crystal; space group; theory; result
Pb2BiTaO6; Amm2; PBEsol; "volume of the conventional unit cell 331.8 Å³; number of formula units Z 2"
Sr4Se2BrCl3; Cm; r²SCAN+SOC; "unit-cell volume 630.2 Å³; number of formula units Z 2"